Computed values

formula & space group & method & theoretical band gap E$_g$ [eV] \\
\hline
Pb2MnWO6 & C2/m & DFT-HSE06 & 2.12 \\
hexagonal Ba$_{10}$Al$_3$Ge$_7$ & P6$_3$/mcm, no. 193 & DFT-r2SCAN & 0.00 \\
tetragonal CaIrPtSi$_2$ & P4/nmm, no. 129 & DFT (LDA) & 0.00 \\
CdSbTe2Cl & C2/m & DFT-HSE06 & 1.41 \\
rhombohedral Ba$_9$Y$_2$Si$_6$O$_{24}$ & R$\bar{3}$, no. 148 & DFT-HSE06 & 6.27 \\
tetragonal Cs$_3$MnCl$_5$ & I4/mcm, no. 140 & DFT-HSE06 & 5.46 \\
monoclinic PbHfBr$_6$ & C2/m, no. 12 & DFT-HSE06 & 3.74 \\
rhombohedral Ba$_3$PbZrS$_6$ & R$\bar{3}$c, no. 167 & DFT-HSE06 & 2.17 \\